r2SCAN with HSE06 band edges predicts that Mo2C on β-Ga2O3(100) (remark: this method failed its lab check) has an electron barrier of 0.36 eV and a hole barrier of 3.82 eV. r2SCAN+rVV10 with HSE06 band edges gives Mg (0001) bonded to β-silicon nitride-type Si3N4 (10−10) an electron barrier of 2.97 eV. r2SCAN+rVV10 with HSE06 band edges predicts that the 1L-HfS2/Ir (111) interface (remark: this method failed a lab check: a barrier's change between two contacts, against spectra) has an electron barrier of 0.568 eV and a hole barrier of 1.485 eV. r2SCAN+rVV10 with HSE06 band edges gives Cu (111) bonded to Nb2O5 (111) an electron barrier of 0.49 eV.